Within r2SCAN+rVV10, O_{i}^0 in orthorhombic TaNb2WSe8 (space group Pmm2) (24-atom cell, from the pure elements) is found to have an E_form of -1.51 eV. tetragonal In4AsSb3 (space group I-42m) was studied in CAM-B3LYP, where its calculated VBM–CBM gap equals 2.10 eV.